DFT results

Task: estimate the MACE-MPA-0 (machine-learned potential) result for CuCoPd₂Ti₈ (C2/m).
Answer: unit-cell volume (24 atoms) 372.4 Å³

Task: estimate the r2SCAN+rVV10 result for MoLi₂Br₆ (R3̄).
Answer: conventional cell volume (hexagonal axes, 27 atoms) 678.8 Å³